{"formula": "HgV2Te4", "sg": "C2/m", "xc": "r²SCAN+rVV10", "field gradient Vzz (V) [×10²¹ V/m²]": -2.40, "field gradient's asymmetry (V)": 0.29, "quadrupole coupling size (V) [MHz]": 3.02, "highest NQR line (V) [MHz]": 0.641}
{"formula": "RbY(SO4)2", "sg": "P-3", "xc": "r2SCAN", "field gradient Vzz (Rb) [×10²¹ V/m²]": 3.02, "field gradient's asymmetry (Rb)": 0.00, "quadrupole coupling size (Rb) [MHz]": 9.76, "highest NQR line (Rb) [MHz]": 4.88, "field gradient Vzz (Y) [×10²¹ V/m²]": -3.08, "field gradient's asymmetry (Y)": 0.00}
{"formula": "GaCu2AgTe4", "sg": "I-42m, No. 121", "xc": "r²SCAN+rVV10", "field gradient Vzz (Ga) [×10²¹ V/m²]": -0.76, "field gradient's asymmetry (Ga)": 0.00, "quadrupole coupling size (Ga) [MHz]": 3.13, "highest NQR line (Ga) [MHz]": 1.56, "field gradient Vzz (Te) [×10²¹ V/m²]": 17.7, "field gradient's asymmetry (Te)": 0.29}
{"formula": "ZnNi4Y", "sg": "Cmmm, No. 65", "xc": "r2SCAN", "field gradient Vzz (Y) [×10²¹ V/m²]": 7.71, "field gradient's asymmetry (Y)": 0.45, "field gradient Vzz (Zn) [×10²¹ V/m²]": -6.23, "field gradient's asymmetry (Zn)": 0.98, "quadrupole coupling size (Zn) [MHz]": 18.4, "highest NQR line (Zn) [MHz]": 4.88}
{"formula": "Pb3Y", "sg": "Pm-3m, No. 221", "xc": "r2SCAN", "field gradient Vzz (Y) [×10²¹ V/m²]": 0.00, "field gradient Vzz (Pb) [×10²¹ V/m²]": 36.6, "field gradient's asymmetry (Pb)": 0.00}
{"formula": "GaPt6Zr", "sg": "P4/mmm, No. 123", "xc": "r2SCAN", "field gradient Vzz (Zr) [×10²¹ V/m²]": 0.35, "field gradient's asymmetry (Zr)": 0.00, "quadrupole coupling size (Zr) [MHz]": 1.50, "highest NQR line (Zr) [MHz]": 0.451, "field gradient Vzz (Ga) [×10²¹ V/m²]": 0.04}
{"formula": "CuTi2Si2", "sg": "C2/m, No. 12", "xc": "r2SCAN", "field gradient Vzz (Cu) [×10²¹ V/m²]": -2.22, "field gradient's asymmetry (Cu)": 0.79, "quadrupole coupling size (Cu) [MHz]": 11.8, "highest NQR line (Cu) [MHz]": 6.49}
{"formula": "Pu2O9As2", "sg": "C2221, No. 20", "xc": "r²SCAN+U", "field gradient Vzz (As) [×10²¹ V/m²]": 5.61, "field gradient's asymmetry (As)": 0.30, "quadrupole coupling size (As) [MHz]": 42.2, "highest NQR line (As) [MHz]": 21.4}
{"formula": "Cu4Ni3Ca2", "sg": "Fmmm, No. 69", "xc": "r2SCAN", "field gradient Vzz (Ca) [×10²¹ V/m²]": 2.13, "field gradient's asymmetry (Ca)": 0.27, "quadrupole coupling size (Ca) [MHz]": 2.11, "highest NQR line (Ca) [MHz]": 0.448, "field gradient Vzz (Cu) [×10²¹ V/m²]": -3.75, "field gradient's asymmetry (Cu)": 0.79}
{"formula": "Fe3Ti", "sg": "Cmcm, No. 63", "xc": "r2SCAN", "field gradient Vzz (Ti) [×10²¹ V/m²]": -0.40, "field gradient's asymmetry (Ti)": 0.20, "quadrupole coupling size (Ti) [MHz]": 2.38, "highest NQR line (Ti) [MHz]": 0.508}
{"formula": "YMgPd4Al2", "sg": "R-3m", "xc": "r2SCAN", "field gradient Vzz (Y) [×10²¹ V/m²]": -5.32, "field gradient's asymmetry (Y)": 0.00, "field gradient Vzz (Mg) [×10²¹ V/m²]": -0.27, "field gradient's asymmetry (Mg)": 0.00, "quadrupole coupling size (Mg) [MHz]": 1.30, "highest NQR line (Mg) [MHz]": 0.391}
{"formula": "PdRhTa2", "sg": "I4/mmm, No. 139", "xc": "r2SCAN", "field gradient Vzz (Ta) [×10²¹ V/m²]": 0.38, "field gradient's asymmetry (Ta)": 0.00, "quadrupole coupling size (Ta) [MHz]": 29.2, "highest NQR line (Ta) [MHz]": 6.27, "field gradient Vzz (Rh) [×10²¹ V/m²]": -2.19, "field gradient's asymmetry (Rh)": 0.00}